Calculated properties

Cd2HgS3 (space group Cmc2_1), antisite S on the Hg sublattice (SHg), in the growth that favours it most
functional: r2SCAN+rVV10 with HSE06 band edges
remark: further charges may be stable
defect formation energy E^f for a mid-gap Fermi level: 1.83 eV

NbInCl6 (space group C2/m)
functional: r2SCAN+rVV10
E_hull: 112 meV/atom
cohesive energy of the solid: 3.60 eV/atom
density: 3.25 g/cm3

NbYSr2O6 (space group Fm-3m)
functional: DFT-r2SCAN
electronic dielectric permittivity εel (r2SCAN meta-GGA): 4.20

P-3m1 CaMg2N2(0001) on R-3 CaSnF6(11-20), fit 2
functional: r2SCAN+rVV10
interface separation energy: 1.10 J m-2
minimum distance across the interface d_min: 1.96 angstrom
interfacial dipole shift: -1.02 eV

RaPbCl4 (space group P4/mmm)
functional: r2SCAN+rVV10 shifted to the HSE06 gap
real part of the refractive index at 589 nm with the electric field perpendicular to c: 1.93
refractive index at 589 nm for light polarized along c: 1.92

BaGaSnH (space group P3m1), Dy on Ba's site, in equilibrium with the phases into which the crystal would decompose
functional: r2SCAN with HSE06 band edges
formation energy at the VBM for charge state +1: 1.04 eV
formation energy at the VBM for charge state 0: 1.85 eV

Pd2Th5(201) slab (space group C2/c)
functional: DFT-r2SCAN
γ_surf: 1.18 J m-2

InNdCaBr6 (space group P-31c)
functional: r2SCAN+rVV10
ΔE(VB1–VB2): 0.37 eV

RhCoAgF6 (space group P312), at 600 K
functional: r2SCAN+U
median group speed of heat-carrying modes in the direction of best heat conduction: 1.4 km/s
median relaxation time τ of the heat carriers in the direction of maximum thermal conductivity: 1.9 ps

Pm2PrCs3S6 (space group C2/m)
functional: r2SCAN+rVV10
b-axis hole effective mass: 0.77 mₑ
effective mass of holes in the a direction: 0.79 mₑ
out-of-plane hole effective mass (⊥ ab): 4.1 mₑ

Ba2FePtO6 (space group Fm-3m), +1.6% biaxial strain in the (110) plane, other dimensions held
functional: OFR2
D(E) averaged from about 0.2 eV below to about 0.2 eV above EF: 0.449 states/eV per atom
spin polarization ratio near the Fermi energy: -45.86 %
maximum site-projected spin moment: 3.788 μB

Sc3NbCo4 (space group I4/mmm)
functional: DFT-r2SCAN
total magnetic moment per atom: 0.29 μB per atom

MgSrSe2 (space group R-3m), +1.5% biaxial strain in the (0001) plane, other dimensions held
functional: DFT-r2SCAN
avg. NN distance rNN: 2.909 angstrom
shortest Se nearest-neighbour distance: 2.845 angstrom
distance from selenium to the furthest atom in its first coordination sphere: 3.100 angstrom

GaSbO3 (space group Cc), antimony-121 Mössbauer spectra
functional: DFT-r2SCAN
Sb Mössbauer isomer shift with respect to InSb: -5.30 mm/s
Sb quadrupole coupling constant: 15.29 mm/s
Vzz(Sb): -34.9 ×10²¹ V/m²
Sb quadrupolar asymmetry parameter ηQ: 0.10

amorphous In62Zn20Sn18 oxide
functional: r2SCAN+rVV10
remark: a learned potential made the glass
density: 6.615 g/cm3
Young's modulus: 102.941 GPa
⟨CN_cation⟩: 5.356
bond length (mean): 2.112 angstrom
formation energy relative to the pure elements: -1.736 eV/atom

Sn2HfO6 (space group P4_2/mnm)
functional: DFT-r2SCAN
total magnetic moment per atom: 0.00 μB per atom

CsRuIO6 (space group P312)
functional: r2SCAN shifted to the HSE06 gap
calculated absorption onset relative to the band gap: 0.07 eV
direct-transition absorption onset at α = 10 × 10⁴ cm⁻¹: 2.05 eV
ideal PCE at 0.5 μm absorber thickness (direct transitions only): 20.1 %

LaMg3Si2 (space group C2/m)
functional: DFT-r2SCAN
heat of formation: -0.39 eV/atom

Al3Ti (space group I4/mmm), Cd substituting for Ti (CdTi) (site 2 of 2), 12.5% Cd
functional: DFT-HSE06
D(E) averaged from about 0.4 eV below to about 0.4 eV above EF: 0.260 states/eV per atom

ZnAgCa4 (space group P4/mmm)
functional: DFT-PBEsol
K0: 28 GPa

Al3GaO6 (space group R-3), Mg substituting for Al (MgAl), site 6c at 0 0 0.43
functional: r2SCAN with HSE06 band edges
remark: further charges may be stable
spectral width of the emission at T = 300 K (e⁻ capture, initial q = 0): 0.79 eV

TiTaSbO6 (space group P-31c)
functional: DFT-r2SCAN
Ta NQCC (absolute value): 837 MHz
max. NQR freq. (Ta): 179 MHz
Vzz(Sb): -2.34 ×10²¹ V/m²
Sb quadrupolar asymmetry parameter ηQ: 0.00
Sb NQCC (absolute value): 30.8 MHz
max. NQR freq. (Sb): 9.23 MHz

Mg2SrN2 (space group P-3m1), Fe substituting for Mg (FeMg)
functional: r2SCAN with HSE06 band edges
full width at half maximum of the emission band at 300 K for hole capture at charge 0: 0.57 eV

LaBa2SbO6 (space group Fm-3m), on the lattice of Ba2DySbO6
functional: DFT-PBEsol
calculated energy band gap: 4.47 eV